First-principles data

Cl8Co2CsCu (No. 148)
functional: r²SCAN+U+rVV10
Cs 5p electron count per atom (filled states): 6.0
occupied Cs 5p band centre relative to the VBM: -6.12 eV
Cu 3d electron count per atom (filled states): 9.2
occupied Cu 3d band centre relative to the VBM: -3.50 eV
Co 3d electron count per atom (filled states): 7.2
occupied Co 3d band centre relative to the VBM: -3.07 eV

InZnZr4 (No. 12)
functional: r²SCAN
Zr 4d electron count per atom (filled states): 3.2
occupied Zr 4d band center relative to the Fermi level: -1.24 eV
Zn 3d electron count per atom (filled states): 9.9
occupied Zn 3d band center relative to the Fermi level: -7.04 eV
In 5s electron count per atom (filled states): 1.2
occupied In 5s band center relative to the Fermi level: -5.99 eV

C14H15NO7 (P21)
functional: r²SCAN+rVV10
C 2p electron count per atom (filled states): 2.5
occupied C 2p band centre relative to the VBM: -5.87 eV
H 1s electron count per atom (filled states): 0.6
occupied H 1s band centre relative to the VBM: -6.05 eV
O 2p electron count per atom (filled states): 4.5
occupied O 2p band centre relative to the VBM: -4.65 eV

CaCuNi4 (No. 216)
functional: r²SCAN
Ni 3d electron count per atom (filled states): 8.9
occupied Ni 3d band center relative to the Fermi level: -1.72 eV
Cu 3d electron count per atom (filled states): 9.8
occupied Cu 3d band center relative to the Fermi level: -2.29 eV